Calculated properties

Within r2SCAN, the (01-12) facet of calcite-type indium(III) borate (terminated by half a plane of BO over O) is found to have an energy of filled surface states above the top of the valence band of 0.66 eV, a lowest empty surface level below the bottom of the conduction band of 0.28 eV and an azimuthally averaged tensile surface stress of 1.1 N/m. RbK2GdF6 (C2/m) was studied in HSE06, where its computed bandgap equals 7.8 eV.